{"formula": "amorphous O0.5714Al0.2857Mg0.1429", "case": "interstitial Cu (Cu_i), mean over sites", "xc": "HSE06", "remark": "this method missed its lab check; a learned potential made the glass; only 2 of 6 sites gave a value", "+2 → +3 charge transition level above the valence band top, atoms fixed in the relaxed structure of charge state +2 [eV]": -1.49, "unrelaxed charge transition level, energy below E_CBM, +2 → +3 in the +2 geometry [eV]": 6.56}
{"formula": "Ga5CoSm", "sg": "P4/mmm", "case": "(100) slab, top layer 3 Ga, then SmCoGa2", "xc": "r2SCAN", "work function φ [eV]": 4.61}